{"compound": "simple cubic P", "method": "r2SCAN+rVV10", "shear modulus [GPa]": 95, "Young modulus [GPa]": 227, "lab value": "P (plastic crystal phase): shear modulus = 1.8 GPa; P (white, I-43m): Young's modulus = 4.61 GPa"}
{"compound": "YNiCuGe2", "space_group": "I-4m2, tetragonal", "method": "DFT-r2SCAN", "shear modulus [GPa]": 57.5, "Young modulus [GPa]": 149, "lateral contraction ratio ν": 0.30, "mass per unit volume [g/cm^3]": 7.28, "bulk modulus [GPa]": 121, "universal anisotropy index A^U": 0.19}
{"compound": "Ni3GeS", "space_group": "Pmc2_1, orthorhombic", "method": "DFT-r2SCAN", "shear modulus [GPa]": 42, "Young modulus [GPa]": 113}
{"compound": "Pb2O3", "space_group": "R-3, rhombohedral", "method": "DFT-r2SCAN", "shear modulus [GPa]": 19.4, "Young modulus [GPa]": 49.1, "lateral contraction ratio ν": 0.26, "mass per unit volume [g/cm^3]": 8.61, "bulk modulus [GPa]": 16.1, "universal anisotropy index A^U": 5.7, "lab value": "Pb2O3 (monoclinic, P21/c): density = 9.95 g/cm³"}
{"compound": "Nb2Rh3Pt3", "space_group": "Pmmm, orthorhombic", "method": "DFT-r2SCAN", "shear modulus [GPa]": 134, "Young modulus [GPa]": 346, "lateral contraction ratio ν": 0.29, "mass per unit volume [g/cm^3]": 14.9, "bulk modulus [GPa]": 276, "universal anisotropy index A^U": 0.21}
{"compound": "PbMo6Se8", "space_group": "R-3", "method": "DFT-r2SCAN", "shear modulus [GPa]": 23.0, "Young modulus [GPa]": 61.6, "lateral contraction ratio ν": 0.34, "mass per unit volume [g/cm^3]": 7.25, "bulk modulus [GPa]": 60.8, "universal anisotropy index A^U": 1.6, "lab value": "Pb0.5Mo3Se4 (alloy, rhombohedral, R-3): density = 7.42 g/cm³ (directly measured density)"}
{"compound": "Y2Au2Sn", "space_group": "P4_2/mnm, tetragonal", "method": "r2SCAN+rVV10", "shear modulus [GPa]": 39, "Young modulus [GPa]": 102}
{"compound": "Ba2MgMo4O10(SeO3)4", "space_group": "P1", "method": "r2SCAN+U", "shear modulus [GPa]": 23.0, "Young modulus [GPa]": 59.6, "lateral contraction ratio ν": 0.29, "mass per unit volume [g/cm^3]": 4.48, "bulk modulus [GPa]": 42.7, "universal anisotropy index A^U": 1.4}
{"compound": "C2H7BaO8P", "space_group": "P21/c", "method": "r2SCAN+rVV10", "shear modulus [GPa]": 16.7, "Young modulus [GPa]": 43.1, "lateral contraction ratio ν": 0.29, "mass per unit volume [g/cm^3]": 2.81, "bulk modulus [GPa]": 29.4, "universal anisotropy index A^U": 1.7}
{"compound": "CaPdSn2", "space_group": "Cmcm, orthorhombic", "method": "DFT-r2SCAN", "shear modulus [GPa]": 27, "Young modulus [GPa]": 71}
{"compound": "Ca3Cd2As4", "space_group": "C2/m, monoclinic", "method": "r2SCAN+rVV10", "shear modulus [GPa]": 29, "Young modulus [GPa]": 74}
{"compound": "La2Zn2Sn", "space_group": "Cmmm", "method": "DFT-r2SCAN", "shear modulus [GPa]": 32.9, "Young modulus [GPa]": 83.7, "lateral contraction ratio ν": 0.27, "mass per unit volume [g/cm^3]": 6.82, "bulk modulus [GPa]": 61.0, "universal anisotropy index A^U": 0.28}
{"compound": "Mn2FeGa", "space_group": "Imm2", "method": "DFT-r2SCAN", "shear modulus [GPa]": 70}
{"compound": "SrIrPdGa2", "space_group": "P4/nmm", "method": "DFT-r2SCAN", "shear modulus [GPa]": 34.2, "Young modulus [GPa]": 91.8, "lateral contraction ratio ν": 0.34, "mass per unit volume [g/cm^3]": 8.96, "bulk modulus [GPa]": 98.3, "universal anisotropy index A^U": 0.15}